First-principles data

DFT (PBEsol) predicts that Hf₈BN₃O₄ (space group R3̄m, #166) has a unit cell volume (hexagonal axes, 48 atoms) of 560.3 Å³.

DFT (r2SCAN) predicts that NiPt (space group P3̄m1, #164) has a unit cell volume (12 atoms) of 160.3 Å³ and a volume per atom of 13.36 Å³.

DFT (r2SCAN) predicts that In₂GeAs₂ (space group Imm2, #44) has a unit cell volume of 547.8 Å³ and a number of formula units Z of 4.

DFT (r2SCAN) gives RhAl₃S₆ (space group R3̄, #148) a unit cell volume (hexagonal axes, Z = 3) of 525.7 Å³.

MACE-MPA-0 (machine-learned potential) gives NbTa2O6 (space group P-3m1) (remark: doubtful: it relaxed to a cell whose proportions differ from the given one's by over 8%) a unit cell volume of 95.25 Å³, a number of formula units Z of 1 and a volume per atom of 10.58 Å³.

DFT (PBEsol) gives Pb₈S₃Se₅ (space group Pm, #6) a unit cell volume of 439.0 Å³, a number of formula units Z of 1 and a volume per atom of 27.44 Å³.

r²SCAN+rVV10 gives C12H18BaN8O10 (space group C2) a unit cell volume (98 atoms) of 908.5 Å³.

r²SCAN+rVV10 predicts that YBiS (space group P4/nmm, #129) has a unit cell volume (Z = 2) of 172.4 Å³.